First-principles data

According to r2SCAN, trigonal Ag2S6Sc2Ti in P-31m has a G of 20.7 GPa, an elastic modulus of 56.4 GPa, a negative ratio of transverse to axial strain of 0.36, a density of 4.20 g cm⁻³, a bulk modulus of 67.1 GPa and a universal anisotropy index A^U of 6.6.
At the r2SCAN level, orthorhombic GeLu2O5 in Pnma shows an rms displacement u_rms of Lu along [100] at T = 298 K of 0.064 angstrom, a Lu rms displacement from equilibrium along b, ⟨u_b²⟩^(1/2), at 298 K of 0.058 angstrom, a root mean square atomic displacement (Lu, ∥ c, 298 K) of 0.062 angstrom, an rms displacement u_rms of Ge along [100] at T = 298 K of 0.056 angstrom, a Ge rms displacement from equilibrium along b, ⟨u_b²⟩^(1/2), at 298 K of 0.058 angstrom and a root mean square atomic displacement (Ge, ∥ c, 298 K) of 0.054 angstrom.
At the r²SCAN + SOC level, triclinic arsenic triselenide in P-1 shows a Seebeck coefficient α (undoped, direction of maximum σ, T = 900 K) of -258 μV/K, a 900 K undoped thermopower along the axis of second-highest σ of -39 μV/K and a Seebeck coeff. (intrinsic, 3rd most conductive direction, 900 K) of -65 μV/K.
At the r2SCAN level, trigonal BiO6SbTi in P312 shows a stiffness matrix element C11 of 283 GPa, a stiffness matrix element C12 of 134 GPa, a stiffness matrix element C13 of 100 GPa, a stiffness matrix element C33 of 172 GPa, a stiffness matrix element C44 of 71.8 GPa and a stiffness matrix element C15 of 25.1 GPa.
According to r2SCAN, rhombohedral BaBiO3 in R-3 has a centre of the most intense infrared absorption band of 431 cm⁻¹, an intensity of the strongest IR band of 1747 km/mol, a total infrared absorption intensity of 5610 km/mol and a frequency of the highest polar LO mode of 525 cm⁻¹.
According to Boltzmann equation in r²SCAN+U, tetragonal Al8Mn3O16Zn in P-4m2 (temperature: 300) (remark: without scattering by spins) has a directionally averaged κL at 300 K (BTE, r2SCAN+U) of 18.27 W m-1 K-1, a smallest principal value of the r2SCAN+U lattice thermal conductivity tensor at 300 K of 18.1 W m-1 K-1 and a κ_lat anisotropy ratio (max/min) at 300 K from BTE calculations using r2SCAN with a Hubbard U correction of 1.02.
At the r²SCAN+rVV10 level, 1T'-tungsten ditelluride in P2_1/m shows a Fermi-level DOS including spin-orbit effects of 0.13 per eV per atom.
According to HSE06, monoclinic O8SeTe3 in C2 has a lattice parameter a of 6.830 angstrom, a b lattice parameter of 7.003 angstrom, a c-axis length of 7.596 angstrom, a density of 5.391 g cm⁻³, an average nearest-neighbour interatomic distance of 1.818 angstrom and a lattice angle β of the conventional cell of 90.56 deg.
According to r2SCAN, tetragonal MoO4Zr (213) in I4_1/amd has a surface energy of 1.23 J m⁻².
At the PBEsol level, rhombohedral GaIn3Sb4 in R3m (remark: without LO-TO splitting) shows a highest Γ-point phonon frequency of 203 cm⁻¹.
At the r²SCAN+rVV10 shifted to the HSE06 gap level, triclinic C27H28AsI2PPd in P1 shows a refractive index n at 40° from [010] (λ = 589 nm) of 1.89, a RI at 589 nm (47° from the c axis) of 2.05 and a refractive index at 589 nm in a direction 37° from the a axis of 2.07.
According to r2SCAN, orthorhombic CeS3Sc in Cmcm has a first-neighbor distance r(Sc–S) of 2.51 angstrom and a first-neighbor distance r(Ce–S) of 2.81 angstrom.